DFT results

Task: estimate the r²SCAN+rVV10 result for Ba2HfS4 (I4/mmm).
Answer: shear modulus 34 GPa and Young's modulus 86 GPa

Task: estimate the r2SCAN result for Pt9In2Sb (platinum indium antimonide) (P4/mmm, No. 123).
Answer: shear modulus 64.3 GPa, Young's modulus 176 GPa, Poisson ratio 0.37, density 17.9 g/cm³, hydrostatic bulk modulus 218 GPa and universal anisotropy index 0.18

Task: estimate the r2SCAN result for Ag2SF (Imma, No. 74).
Answer: shear modulus 14.8 GPa, Young's modulus 42.1 GPa, Poisson ratio 0.42, density 6.81 g/cm³ and hydrostatic bulk modulus 84.2 GPa

Task: estimate the r2SCAN result for intermetallic PdAu2Ga3 (Pmc2_1, No. 26).
Answer: shear modulus 38.6 GPa, Young's modulus 104 GPa, Poisson ratio 0.35, density 11.7 g/cm³, hydrostatic bulk modulus 118 GPa and universal anisotropy index 1.7

Task: estimate the r2SCAN result for intermetallic Rh3In2Ga (Cmmm, No. 65).
Answer: shear modulus 65.5 GPa, Young's modulus 175 GPa, Poisson ratio 0.34, density 10.9 g/cm³, hydrostatic bulk modulus 180 GPa and universal anisotropy index 0.88

Task: estimate the r2SCAN result for intermetallic Nb8Zn (I4/mmm, No. 139).
Answer: shear modulus 23.4 GPa, Young's modulus 67.2 GPa, Poisson ratio 0.43, density 8.46 g/cm³, hydrostatic bulk modulus 170 GPa and universal anisotropy index 3.9

Task: estimate the r2SCAN result for Ag2Cu3O6 (silver copper oxide) (P-1, No. 2).
Answer: shear modulus 19 GPa and Young's modulus 51 GPa

Q: What does r²SCAN+rVV10 give for LaCrTe3 (lanthanum chromium telluride) (Pnma, No. 62)?
A: The shear modulus is 34.0 GPa, the Young's modulus is 85.9 GPa, the Poisson ratio is 0.26, the density is 6.82 g/cm³, the hydrostatic bulk modulus is 60.6 GPa and the universal anisotropy index is 0.33.

Q: What does r2SCAN give for intermetallic Ca3Cu8 (Im-3m, No. 229)?
A: The shear modulus is 32.8 GPa, the Young's modulus is 85.5 GPa, the Poisson ratio is 0.30, the density is 5.68 g/cm³, the hydrostatic bulk modulus is 72.4 GPa and the universal anisotropy index is 0.03.

Q: What does r²SCAN+U give for Fe(H2PO4)3 (R-3c)?
A: The shear modulus is 17.4 GPa, the Young's modulus is 45.6 GPa, the Poisson ratio is 0.31, the density is 2.14 g/cm³, the hydrostatic bulk modulus is 40.0 GPa and the universal anisotropy index is 2.5.

Task: estimate the r2SCAN result for BaCaPdSi3 (Fmmm).
Answer: shear modulus 35.5 GPa, Young's modulus 90.7 GPa, Poisson ratio 0.28, density 4.32 g/cm³, hydrostatic bulk modulus 65.7 GPa and universal anisotropy index 0.77

Task: estimate the r²SCAN+rVV10 result for C12H10Ho2O16 (P-1).
Answer: shear modulus 23.6 GPa, Young's modulus 61.2 GPa, Poisson ratio 0.30, density 3.16 g/cm³, hydrostatic bulk modulus 36.5 GPa and universal anisotropy index 4.6

Q: What does r2SCAN give for Zr5Ge2Bi2 (Cmce, No. 64)?
A: The shear modulus is 35.5 GPa, the Young's modulus is 95.6 GPa, the Poisson ratio is 0.35, the density is 8.49 g/cm³, the hydrostatic bulk modulus is 105 GPa and the universal anisotropy index is 3.8.

Q: What does r2SCAN give for Y3NiPdCuAl3 (P-6, No. 174)?
A: The shear modulus is 40.7 GPa, the Young's modulus is 107 GPa, the Poisson ratio is 0.31, the density is 5.60 g/cm³, the hydrostatic bulk modulus is 94.6 GPa and the universal anisotropy index is 0.31.

Task: estimate the r2SCAN result for Ta4VGe3 (tantalum vanadium germanide) (I4/mcm, No. 140).
Answer: shear modulus 111 GPa, Young's modulus 281 GPa, Poisson ratio 0.27, density 13 g/cm³, hydrostatic bulk modulus 202 GPa and universal anisotropy index 0.16

Q: What does r2SCAN give for Ca2PtZn (Amm2)?
A: The shear modulus is 22.7 GPa, the Young's modulus is 58.9 GPa, the Poisson ratio is 0.30, the density is 5.81 g/cm³, the hydrostatic bulk modulus is 48.4 GPa and the universal anisotropy index is 0.14.

Q: What does r2SCAN give for Cu3Se8 (copper selenide) (R-3, No. 148)?
A: The shear modulus is 17 GPa and the Young's modulus is 45 GPa.

Q: What does r2SCAN give for intermetallic MgCu4Sn (F-43m, No. 216)?
A: The shear modulus is 64.6 GPa, the Young's modulus is 164 GPa, the Poisson ratio is 0.27, the density is 7.73 g/cm³, the hydrostatic bulk modulus is 116 GPa and the universal anisotropy index is 0.06.

Q: What does r2SCAN give for Ni7Si8 (P2/m)?
A: The shear modulus is 86.1 GPa, the Young's modulus is 223 GPa, the Poisson ratio is 0.30, the density is 5.76 g/cm³, the hydrostatic bulk modulus is 179 GPa and the universal anisotropy index is 0.21.

Task: estimate the r²SCAN+U result for PrFeO3 (praseodymium iron oxide) (Pnma, No. 62).
Answer: shear modulus 85 GPa and Young's modulus 220 GPa

Q: What does r2SCAN give for Hf3Au4Sn4 (I-42m)?
A: The shear modulus is 44 GPa and the Young's modulus is 115 GPa.

Q: What does r2SCAN give for Ca4Si2O7F2 (P2_1/c, No. 14)?
A: The shear modulus is 51.7 GPa, the Young's modulus is 131 GPa, the Poisson ratio is 0.27, the density is 3.00 g/cm³, the hydrostatic bulk modulus is 93.6 GPa and the universal anisotropy index is 0.04.
When it is measured, the density is 2.978 g/cm³ (cuspidine, calculated from X-ray cell).

Task: estimate the r2SCAN result for intermetallic BaCa2Mg (P4mm, No. 99).
Answer: shear modulus 8.1 GPa, Young's modulus 20.8 GPa, Poisson ratio 0.29, density 2.36 g/cm³, hydrostatic bulk modulus 16.0 GPa and universal anisotropy index 5.6

Task: estimate the r2SCAN result for UMn5P3 (uranium manganese phosphide) (Pnma, No. 62).
Answer: shear modulus 81.5 GPa, Young's modulus 193 GPa, Poisson ratio 0.18, density 7.97 g/cm³, hydrostatic bulk modulus 101 GPa and universal anisotropy index 0.20

Task: estimate the r2SCAN result for VCr2Rh5 (I4/mmm).
Answer: shear modulus 121 GPa, Young's modulus 307 GPa, Poisson ratio 0.26, density 10.3 g/cm³, hydrostatic bulk modulus 216 GPa and universal anisotropy index 0.59

Task: estimate the r2SCAN result for Sc6BiAs2P3 (C2/m, No. 12).
Answer: shear modulus 57.0 GPa, Young's modulus 141 GPa, Poisson ratio 0.24, density 4.84 g/cm³, hydrostatic bulk modulus 90.7 GPa and universal anisotropy index 0.46

Task: estimate the r2SCAN result for NaGeB6 (Cmce, No. 64).
Answer: shear modulus 125 GPa and Young's modulus 294 GPa

Q: What does r2SCAN give for NaAl(CO3)(OH)2 (Imma)?
A: The shear modulus is 24 GPa and the Young's modulus is 65 GPa.

Q: What does r²SCAN+rVV10 give for InAsS4 (I-4)?
A: The shear modulus is 12.1 GPa, the Young's modulus is 31.0 GPa, the Poisson ratio is 0.28, the density is 3.48 g/cm³, the hydrostatic bulk modulus is 22.2 GPa and the universal anisotropy index is 2.8.

Task: estimate the r2SCAN result for intermetallic La2Rh2Ga (Cmce, No. 64).
Answer: shear modulus 10.6 GPa, Young's modulus 30.6 GPa, Poisson ratio 0.44, density 8.34 g/cm³, hydrostatic bulk modulus 77.1 GPa and universal anisotropy index 5.7

Task: estimate the r2SCAN result for intermetallic CaZn2Al5 (Immm, No. 71).
Answer: shear modulus 33.6 GPa, Young's modulus 87.2 GPa, Poisson ratio 0.30, density 3.47 g/cm³, hydrostatic bulk modulus 69.2 GPa and universal anisotropy index 0.34

Q: What does r2SCAN give for Mn3Co20B6 (Fm-3m)?
A: The shear modulus is 109 GPa and the Young's modulus is 277 GPa.